Crystal	Space group	Method	Result
NbWC2	#194	r²SCAN	unit cell volume (Z = 2) 85.92 Å³
Li2MgSiS4	#62	r²SCAN	unit cell volume (Z = 4) 575.4 Å³